First-principles data

* La5GaSe8 (I-4): r2SCAN and r2SCAN+rVV10 (remark: signs depend on the cell's orientation) electrons' part of the Pockels coefficient (r63) -0.50 pm/V, electrons' part of the Pockels coefficient (r13) -0.11 pm/V, electrons' part of the Pockels coefficient (r41) -0.52 pm/V, electrons' part of the Pockels coefficient (r51) -0.11 pm/V